{"formula": "gamma-MgAgSb", "case": "at 3 GPa", "xc": "WC", "density of states within about 0.2 eV of the Fermi level [states/eV per atom]": 0.149}
{"formula": "LuMgPtTl", "sg": "F-43m", "xc": "r²SCAN+rVV10", "volume [Å³/atom]": 19}
{"formula": "rhombohedral Li2CoMn3O8", "sg": "R-3m", "xc": "G0W0 from HSE06", "least direct gap within one spin by G0W0 from HSE06 [eV]": 2.11, "splitting of the conduction edge between the spins by G0W0 from HSE06 [eV]": 0.24, "band gap by G0W0 from HSE06 [eV]": 2.06, "splitting of the valence edge between the spins by G0W0 from HSE06 [eV]": 0.36}
{"formula": "rhombohedral TlMn3CrO8", "sg": "R-3m", "xc": "r²SCAN", "formation energy [eV/atom]": -2.0}